Compound  Space group  Method  Volume of the unit cell (Z = 4) [Å³]  Volume per atom [Å³]
Sc2GaN3  Cm  PET-OMAD-S (machine-learned potential)  299.7  12.49